Simulation summary

We ran r²SCAN with HSE06 band edges on F vacancy in CaZnF4 in I41/a (in the growth that favours it most) and found that its energy of formation for net charge +1 with the electron chemical potential at the VBM is -4.13 eV, its energy of formation for net charge 0 with the electron chemical potential at the VBM is 1.98 eV and its energy of formation for net charge -1 with the electron chemical potential at the VBM is 7.44 eV.

We ran r²SCAN with HSE06 band edges on interstitial H in Cs3LiTi7O16 in P1 (in the growth that favours it most) and found that its energy of formation for net charge +1 with the electron chemical potential at the VBM is -2.46 eV, its energy of formation for net charge 0 with the electron chemical potential at the VBM is 1.28 eV and its energy of formation for net charge -1 with the electron chemical potential at the VBM is 5.42 eV.

We ran r²SCAN+rVV10 with HSE06 band edges on interstitial H in CaAs in P-62m (in the growth that favours it most) and found that its energy of formation for net charge +1 with the electron chemical potential at the VBM is 1.28 eV, its energy of formation for net charge 0 with the electron chemical potential at the VBM is 0.81 eV and its energy of formation for net charge -1 with the electron chemical potential at the VBM is 0.86 eV.

We ran r²SCAN+rVV10 with HSE06 band edges on a Mg_Cu center in chalcostibite CuSbS2 (in the growth limit that most favours this defect) and found that its energy of formation for net charge +1 with the electron chemical potential at the VBM is -0.01 eV.

When a Tm_Sb center in Ba2InSbSe5 in #36 (in the growth limit that most favours this defect) is calculated with r²SCAN+rVV10 with HSE06 band edges (remark: By its imaginary polar vibration the perfect crystal would distort at 0 K, and these numbers are for the undistorted form), the energy of formation for net charge +2 with the electron chemical potential at the VBM is 0.65 eV and the energy of formation for net charge 0 with the electron chemical potential at the VBM is -0.04 eV.

We ran r²SCAN with HSE06 band edges on a Ba_Rb center in Rb2TbYO4 in #164 (in the growth limit that most favours this defect) (remark: further charges may be stable) and found that its energy of formation for net charge +1 with the electron chemical potential at the VBM is -2.87 eV and its energy of formation for net charge -1 with the electron chemical potential at the VBM is 7.21 eV.

We ran r²SCAN with HSE06 band edges on Mg on Cu's site in Tb3CuSnS7 in P63 (in the growth that favours it most) (remark: further charges may be stable) and found that its energy of formation for net charge +1 with the electron chemical potential at the VBM is -0.24 eV and its energy of formation for net charge -1 with the electron chemical potential at the VBM is 3.94 eV.

We ran r²SCAN with HSE06 band edges on C on O's site in SrAl4O7 in C2/c (site 8f at 0.19 0.45 0.1, in the growth that favours it most) and found that its energy of formation for net charge +4 with the electron chemical potential at the VBM is -2.76 eV, its energy of formation for net charge +3 with the electron chemical potential at the VBM is -1.60 eV, its energy of formation for net charge +2 with the electron chemical potential at the VBM is -0.36 eV, its energy of formation for net charge +1 with the electron chemical potential at the VBM is 1.97 eV, its energy of formation for net charge -1 with the electron chemical potential at the VBM is 6.78 eV and its energy of formation for net charge -2 with the electron chemical potential at the VBM is 11.22 eV.

We ran r²SCAN with HSE06 band edges on a F_i center in BaInGaF6 in #156 (in the growth limit that most favours this defect) and found that its energy of formation for net charge +1 with the electron chemical potential at the VBM is -0.40 eV, its energy of formation for net charge 0 with the electron chemical potential at the VBM is 2.19 eV and its energy of formation for net charge -1 with the electron chemical potential at the VBM is 3.66 eV.

When O vacancy in MgCdO2 in Cm (site 2a at 0.31 0 0.46, in the growth that favours it most) is calculated with r²SCAN with HSE06 band edges (remark: further charges may be stable), the energy of formation for net charge +2 with the electron chemical potential at the VBM is -1.95 eV, the energy of formation for net charge +1 with the electron chemical potential at the VBM is -0.68 eV and the energy of formation for net charge 0 with the electron chemical potential at the VBM is 0.56 eV.

We ran r²SCAN+rVV10 with HSE06 band edges on a Mo_Te center in 3R-MoTe2 in #160 (3a site (0, 0, 0.42), most favorable growth conditions for the defect) (remark: further charges may be stable) and found that its energy of formation for net charge +2 with the electron chemical potential at the VBM is 3.35 eV, its energy of formation for net charge +1 with the electron chemical potential at the VBM is 3.55 eV, its energy of formation for net charge 0 with the electron chemical potential at the VBM is 3.92 eV and its energy of formation for net charge -1 with the electron chemical potential at the VBM is 4.68 eV.

When a N_i center in Al2(CN2)3 in #167 (equilibrated with the crystal's decomposition phases) is calculated with r²SCAN with HSE06 band edges, the energy of formation for net charge +1 with the electron chemical potential at the VBM is 3.36 eV, the energy of formation for net charge 0 with the electron chemical potential at the VBM is 4.14 eV, the energy of formation for net charge -1 with the electron chemical potential at the VBM is 6.53 eV, the energy of formation for net charge -2 with the electron chemical potential at the VBM is 10.04 eV and the energy of formation for net charge -3 with the electron chemical potential at the VBM is 13.25 eV.

When an O_Se center in beta-GeSe2 (Wyckoff position 4e (0.43, 0.17, 0.4), at the chemical potential limit most favorable to the defect) is calculated with r²SCAN+rVV10 with HSE06 band edges, the energy of formation for net charge 0 with the electron chemical potential at the VBM is 0.49 eV, the energy of formation for net charge -1 with the electron chemical potential at the VBM is 3.13 eV and the energy of formation for net charge -2 with the electron chemical potential at the VBM is 5.12 eV.

We ran r²SCAN with HSE06 band edges on a Va_Li center in Li8Ta2O9 in #2 (2i, frac. coords. 0.45 0.12 0.26, growth conditions minimizing the defect's E_form) and found that its energy of formation for net charge +2 with the electron chemical potential at the VBM is 0.75 eV, its energy of formation for net charge 0 with the electron chemical potential at the VBM is 1.68 eV and its energy of formation for net charge -1 with the electron chemical potential at the VBM is 3.31 eV.

We ran r²SCAN with HSE06 band edges on a Sc_i center in Sc6TeO12 in #148 (in the growth limit that most favours this defect) (remark: further charges may be stable) and found that its energy of formation for net charge +3 with the electron chemical potential at the VBM is -3.65 eV and its energy of formation for net charge +1 with the electron chemical potential at the VBM is 3.13 eV.

We ran r²SCAN+rVV10 with HSE06 band edges on a Va_W center in WMoS4 in #35 (in the growth limit that most favours this defect) and found that its energy of formation for net charge -4 with the electron chemical potential at the VBM is 8.36 eV.

When an As_Sb center in half-Heusler ScPtSb in #216 (in the growth limit that most favours this defect) is calculated with r²SCAN with HSE06 band edges, the energy of formation for net charge 0 with the electron chemical potential at the VBM is 0.16 eV.

We ran r²SCAN with HSE06 band edges on Cl vacancy in ErMoO4Cl in C2/m (in the growth that favours it most) (remark: further charges may be stable) and found that its energy of formation for net charge +1 with the electron chemical potential at the VBM is -1.92 eV and its energy of formation for net charge 0 with the electron chemical potential at the VBM is 0.53 eV.

We ran r²SCAN with HSE06 band edges on a Va_Ta center in Sr2YTaO6 in #14 (in the growth limit that most favours this defect) and found that its energy of formation for net charge +2 with the electron chemical potential at the VBM is 4.11 eV, its energy of formation for net charge 0 with the electron chemical potential at the VBM is 7.73 eV, its energy of formation for net charge -1 with the electron chemical potential at the VBM is 9.40 eV, its energy of formation for net charge -2 with the electron chemical potential at the VBM is 12.00 eV, its energy of formation for net charge -3 with the electron chemical potential at the VBM is 14.02 eV and its energy of formation for net charge -4 with the electron chemical potential at the VBM is 16.32 eV.

We ran r²SCAN with HSE06 band edges on a N_Se center in AgGa3As2Se2 in #115 (in the growth limit that most favours this defect) and found that its energy of formation for net charge 0 with the electron chemical potential at the VBM is 2.96 eV and its energy of formation for net charge -1 with the electron chemical potential at the VBM is 3.13 eV.

We ran r²SCAN with HSE06 band edges on As vacancy in TaRuAs in F-43m (in the growth that favours it most) and found that its energy of formation for net charge +1 with the electron chemical potential at the VBM is 3.75 eV, its energy of formation for net charge 0 with the electron chemical potential at the VBM is 4.49 eV, its energy of formation for net charge -1 with the electron chemical potential at the VBM is 5.33 eV, its energy of formation for net charge -2 with the electron chemical potential at the VBM is 6.38 eV and its energy of formation for net charge -3 with the electron chemical potential at the VBM is 7.53 eV.

We ran r²SCAN+rVV10 with HSE06 band edges on a Va_Na center in NaDySe2 in #166 (in the growth limit that most favours this defect) (remark: further charges may be stable) and found that its energy of formation for net charge +1 with the electron chemical potential at the VBM is 1.78 eV, its energy of formation for net charge 0 with the electron chemical potential at the VBM is 1.48 eV and its energy of formation for net charge -1 with the electron chemical potential at the VBM is 1.53 eV.

We ran r²SCAN+rVV10 with HSE06 band edges on a Va_Ag center in Ag2CdSnSeS3 in #8 (in the growth limit that most favours this defect) and found that its energy of formation for net charge +1 with the electron chemical potential at the VBM is 1.21 eV, its energy of formation for net charge 0 with the electron chemical potential at the VBM is 1.04 eV and its energy of formation for net charge -1 with the electron chemical potential at the VBM is 1.10 eV.

When an O_N center in beta-Si3N4 (Wyckoff position 2c at (1/3, 2/3, 0.25), chemical potential limit giving the lowest defect formation energy) is calculated with r²SCAN with HSE06 band edges, the energy of formation for net charge +1 with the electron chemical potential at the VBM is -1.51 eV, the energy of formation for net charge 0 with the electron chemical potential at the VBM is 2.61 eV and the energy of formation for net charge -1 with the electron chemical potential at the VBM is 6.47 eV.